DFT results

| crystal | symmetry | theory | result |
|---|---|---|---|
| Co2NiTe6 | P-31m | r2SCAN+rVV10 | worst-axis ρ0λ 32.0 ×10⁻¹⁶ Ω m² |
| La2CuZn7 | P-4m2 | DFT-r2SCAN | worst-axis ρ0λ 20.9 ×10⁻¹⁶ Ω m² |
| MnTi2Hf | Immm | DFT-r2SCAN | worst-axis ρ0λ 16.8 ×10⁻¹⁶ Ω m² |
| WNi4Ru | Cmmm | DFT-r2SCAN | worst-axis ρ0λ 10.0 ×10⁻¹⁶ Ω m² |
| Zr2Co5ZnB2 | P4/mbm | DFT-r2SCAN | worst-axis ρ0λ 105 ×10⁻¹⁶ Ω m² |
| Al8Co2Yb | Pbam | DFT-r2SCAN | worst-axis ρ0λ 108 ×10⁻¹⁶ Ω m² |
| IrNi5Ge2 | Pbam | DFT-r2SCAN | worst-axis ρ0λ 26.9 ×10⁻¹⁶ Ω m²; transport spin polarization Pt -11 % |
| Sr2MgAg3Ga4 | P-4m2 | DFT-r2SCAN | worst-axis ρ0λ 21.2 ×10⁻¹⁶ Ω m² |